| formula | space group | case | theory | remark | result |
|---|---|---|---|---|---|
| lithium gadolinium tetraphosphate | C2/c | - | DFT-r2SCAN | - | √⟨u_a²⟩ of Li at 298 K 0.121 angstrom; root mean square displacement (RMSD) of Li along the crystallographic b axis at 298 K 0.101 angstrom; rms thermal displacement of Li atoms parallel to c at 298 K 0.116 angstrom; √⟨u_a²⟩ of Gd at 298 K 0.076 angstrom; root mean square displacement (RMSD) of Gd along the crystallographic b axis at 298 K 0.074 angstrom; rms thermal displacement of Gd atoms parallel to c at 298 K 0.075 angstrom |
| AlGe$_{2}$Y$_{2}$ | P4/mbm | - | DFT-r2SCAN | - | Im ε$_{inter}$ at ħω = 0.5 eV 43; Im ε$_{inter}$ at ħω = 0.75 eV 25; Im ε$_{inter}$ at ħω = 1 eV 18; Im ε$_{inter}$ at ħω = 1.25 eV 19; Im ε$_{inter}$ at ħω = 1.5 eV 20; Im ε$_{inter}$ at ħω = 2 eV 26 |
| Cl$_{3}$OY$_{2}$ | C2/m | - | r²SCAN+rVV10 shifted to the HSE06 gap | - | theoretical E$_{onset}$ − E$_{g}$ 0.00 eV; direct absorption edge (α = 10 μm⁻¹) 1.83 eV; theoretical maximum power conversion efficiency of a 0.5 μm thick solar cell from direct absorption 28.4 % |
| Au$_{4}$Mg$_{2}$SrZn | R$\bar{3}$m | - | DFT-r2SCAN | - | dip position in the reflection spectrum 530 nm; reflectance at the local minimum of the reflection spectrum 64 % |
| erbium(III) hydroxide | P6$_{3}$/m | (10$\bar{1}$0) face, terminated by O over 2 H, from the bulk band edges | DFT-HSE06 | 4f levels left out | surface ionization potential (IP) 6.58 eV |
| MgO$_{2}$Sr | P3$_{1}$21 | - | DFT-HSE06 | - | lowest zone-center optical phonon frequency (negative if imaginary) 61.35 1/cm |
| Ga$_{2}$PtSiSr | Imm2 | - | DFT-r2SCAN | - | electronic density of states N(E$_{F}$) with SO coupling 0.32 per eV per atom |
| ordered Mg$_{0.2}$Zn$_{0.8}$Au | P4/mmm | - | DFT-r2SCAN | - | Im ε$_{inter}$ at ħω = 3 eV 6.5; Im ε$_{inter}$ at ħω = 5 eV 3.8 |
| AsTe | Fm$\bar{3}$m | neutral As vacancy ($\mathrm{V_{As}}$), As-rich growth conditions | r²SCAN+rVV10 | - | unrelaxed formation energy E$_{f}$ -0.15 eV |
| LaPaTe$_{4}$ | P2$_{1}$/m | - | DFT-HSE06 | - | theoretical band-gap energy 0.00 eV |
| triclinic Sr16Ti6IrNbO32 | P-1, triclinic | - | DFT-r2SCAN | or more | largest principal value of the conduction-band effective mass tensor 50 mₑ; hole effective mass in the heaviest direction 50 mₑ |
| AlCo$_{2}$Nb | Amm2 | with the lattice vectors of NbIrCo$_{2}$ | DFT-PBEsol | - | near-Fermi-level density of states (DOS, window half-width ≈ 0.2 eV) 0.774 states/eV per atom |
| F$_{6}$K$_{2}$MoNa | Fm$\bar{3}$m | - | DFT-HSE06 | - | ε$_{∞}$ 2.06; refractive index (RI) 1.44; Δn 0.000; sub-gap reflectivity R 0.032; electronic part of the polarisability (α$_{el}$) 9.57 Å³ per formula unit |
| CScY | P2/m | +0.8% uniaxial deformation along [010] | HISS+SOC | - | theoretical band-gap energy 0.00 eV |
| C6H18Cl4CoN2 | P-1 | - | r²SCAN+rVV10 | - | energy above the hull (EAH) 49 meV atom⁻¹; energy of cohesion 3.92 eV/atom; ρ 1.62 g/cc |
| Hf4Al2CN | P-3m1 | - | PET-MAD-S 1.6 (machine-learned potential) | - | Hill-averaged shear modulus G$_{H}$ 115.8 GPa; isotropic Young's modulus in the Voigt–Reuss–Hill (VRH) scheme 272.8 GPa; elastic stiffness c11 291.0 GPa; elastic stiffness c12 52.11 GPa; elastic stiffness c13 77.04 GPa; elastic stiffness c33 273.3 GPa |
| AlSiSe3 | P-31m | - | r²SCAN+rVV10 | - | formation enthalpy -0.72 eV/atom |
| InAlAsSb | Pmm2 | -1.2% uniaxial strain along [010] | MACE-MPA-0 (machine-learned potential) | - | average volume per atom 29.0 Å^3/atom |
| CdPSbSn | Cc | P vacancy ($\mathrm{V_{P}}$), under the most favorable growth conditions for the defect | r²SCAN+rVV10 with HSE06 band edges | further charges may be stable | energy of defect formation with the Fermi level at the gap centre 1.19 eV |
| Ba$_{2}$PtSi | R3m | - | r²SCAN+rVV10 | - | unscreened plasma frequency 2.77 eV; v$_{F}$,rms 3.68 ×10⁵ m/s; figure of merit ρ$_{0λ}$ 29.7 ×10⁻¹⁶ Ω m²; lowest Drude plasma frequency 1.68 eV; maximum plasma energy ħω_p 3.18 eV; resistivity–mean free path product along the best axis 23.5 ×10⁻¹⁶ Ω m² |
| Ba$_{6}$OSSn$_{2}$ | Fm$\bar{3}$m | - | r²SCAN+rVV10 | - | Im ε$_{inter}$ at ħω = 3 eV 9.0; Im ε$_{inter}$ at ħω = 5 eV 3.4 |
| Hf$_{3}$N$_{4}$Sc$_{2}$ | P$\bar{3}$m1 | - | DFT-r2SCAN | - | bulk modulus K 213 GPa |
| BiCuTe$_{2}$ | Pnma | - | r²SCAN+rVV10 | - | ratio of bulk to shear moduli (K/G) 2.19; longitudinal acoustic velocity 3.01 km s⁻¹; sound velocity v$_{T}$ (shear mode) 1.60 km s⁻¹; average acoustic velocity 1.79 km s⁻¹; T$_{Debye}$ 172 K; minimum lattice thermal conductivity κ$_{min}$ 0.36 W/m-K |
| YPt2Al2 | P4/nmm | - | DFT-r2SCAN | - | intensity reflection coefficient at 450 nm 43 %; intensity reflection coefficient at 550 nm 58 %; intensity reflection coefficient at 633 nm 63 %; intensity reflection coefficient at 650 nm 63 % |
| Ge$_{2}$La$_{3}$Sn$_{4}$ | C2/m | - | DFT-HSE06 | - | Debye temperature Θ$_{D}$ from the average sound velocity 232.2 K |
| FeNi | R$\bar{3}$m | - | r²SCAN+rVV10 | - | theoretical band-gap energy 0.00 eV |
| In$_{2}$Te$_{3}$U | C2/m | - | r²SCAN+rVV10 | - | average Bader volume of In 28.6 Å^3; average Bader volume of U 23.8 Å^3; average Bader volume of Te 40.9 Å^3 |
| Al$_{2}$MnPt$_{9}$ | P4/mmm | - | DFT-r2SCAN | - | modulus of rigidity 90.3 GPa; elastic modulus 241 GPa; Poisson's ratio 0.33; ρ 17.4 g/cc; bulk modulus of elasticity 240 GPa; universal anisotropy index A^U 0.37 |
| a-La$_{2}$O$_{3}$ | - | substitutional Yb on the La site ($\mathrm{Yb_{La}}$) | DFT-HSE06 | this method failed its lab check; a learned potential made the glass | std. dev. of the +1/0 charge transition level (above VBM, over sites) 0.24 eV; std. dev. of the 0/-1 charge transition level (above VBM, over sites) 0.26 eV |
| ordered ZnSe$_{0.2}$S$_{0.8}$ | I$\bar{4}$m2 | at a temperature of 300 K | DFT-r2SCAN | - | median mean free path Λ of thermal energy carriers 230 nm; v$_{median}$ of heat-carrying phonons 2.7 km s⁻¹; median phonon scattering time for heat-carrying modes 77 ps |
| 3R β-copper thiocyanate | - | neutral Cu vacancy ($\mathrm{V_{Cu}}$), Cu-rich growth conditions | DFT-r2SCAN | - | unrelaxed formation energy E$_{f}$ 0.58 eV |
| La5Sb3Br | P63/mcm | - | r²SCAN+rVV10 | - | magnitude of e²qQ/h at the Br site 40.1 MHz; highest NQR transition frequency for Br 20.1 MHz |